Crystal & Space group & System & Functional & Remark & Result \\
\hline
NdRh2Si2(101) surface & I4/mmm & terminated by Si over Rh & r2SCAN & - & shift of the outer Si atoms toward the vacuum, relative to the slab midplane 0.03 angstrom \\
Cu2HgIn2SeS4 & Cm & - & r2SCAN & - & maximum phonon frequency at Γ (simulation cell) 327.2 cm⁻¹; mixing energy relative to Cu2HgIn2S5 and Cu2HgIn2Se5 in the Cm structure 4.641 meV atom⁻¹ \\
F3Ge3O4P & P1 & valence-band holes & r2SCAN + spin-orbit coupling & - & 600 K Seebeck coefficient when doped to 1e+18 carriers per cubic centimeter 735 μV K⁻¹; 600 K Seebeck coefficient when doped to 1e+19 carriers per cubic centimeter 537 μV K⁻¹; 600 K Seebeck coefficient when doped to 1e+20 carriers per cubic centimeter 342 μV K⁻¹; 600 K Seebeck coefficient when doped to 1e+21 carriers per cubic centimeter 164 μV K⁻¹ \\
TbNi4Cd & F-43m & - & r2SCAN & - & formation enthalpy -0.33 eV/atom \\
Ba9N2Sn3(10-10) surface & P-3m1 & terminated by BaSn over 2 Ba & r2SCAN & - & work function 2.65 eV \\
Li4N2Zn & R-3m & - & PBEsol & - & polarization-averaged long-wavelength refractive index 2.367; birefringence (ne − no) 0.512 \\
Sc2SbTe & P4/mmm & (110) surface, 11.6 Å film & HSE06 & doubtful & work function 3.44 eV \\
Mg6Se5S & C2/m & - & r2SCAN+rVV10 & - & calculated E_gap 2.57 eV \\
CoGaIr2 & P4/mmm & - & r2SCAN & - & worst-axis resistivity scaling figure of merit ρ0 × λ 21.8 ×10⁻¹⁶ Ω m²; transport spin polarization Pt 69 % \\
CrHfN & P4/nmm & - & r2SCAN & - & nearest-neighbour bond length d(Cr–N) 2.09 angstrom; nearest-neighbour bond length d(Hf–N) 2.22 angstrom \\
K2Mn3V2O8(OH)2 & C2/m & - & r2SCAN+U & - & magnetization M 0.00 Bohr magnetons per atom \\
half-Heusler lithium zinc nitride & - & 600 K & r2SCAN & - & lattice thermal conductivity 6.5 W/mK; isotopically pure κph 6.9 W/mK; κL at 100 nm grain size 5.6 W/mK; lattice thermal diffusivity 1.6 mm²/s; isochoric volumetric heat capacity 4.01 MJ/(m³ K); mode-heat-capacity-weighted average anharmonic linewidth as a percentage of frequency 5.6 \\
AsPd2Pt & Cmcm & - & r2SCAN & - & shear modulus 27.0 GPa; Young's modulus E 77.0 GPa; Poisson ratio (ν) 0.43; density 12.9 g/cm3; bulk modulus of elasticity 169 GPa; universal anisotropic index 1.5 \\
Lu3BO6 & Cmc21 & (111) surface & r2SCAN & - & surface formation energy 1.19 J/m2 \\
CaGaGe & P63/mmc & electron carriers & r2SCAN + spin-orbit coupling & The undoped crystal's own electrons and holes change the coefficient by 10 μV/K or more up to 10²¹ per cm³ at 300 K, up to 10²¹ at 600 K and up to 10²¹ at 900 K, and the second set's often at heavier doping and lower temperature too. Those values hang on the overlap, and on giving electrons and holes the same relaxation time. r2SCAN can close a real gap. HSE06 gives these bands no gap & 600 K Seebeck coefficient when doped to 1e+18 carriers per cubic centimeter -34 μV K⁻¹; 600 K Seebeck coefficient when doped to 1e+19 carriers per cubic centimeter -34 μV K⁻¹; 600 K Seebeck coefficient when doped to 1e+20 carriers per cubic centimeter -34 μV K⁻¹; 600 K Seebeck coefficient when doped to 1e+21 carriers per cubic centimeter -32 μV K⁻¹ \\
Ba2ZnGe2O7 & P-421m & - & r2SCAN & - & largest thickness-shear coupling k² 0.7 %; highest e31,f under substrate clamping 0.16 C/m²; highest piezoelectric harvester figure of merit 0.3 GPa \\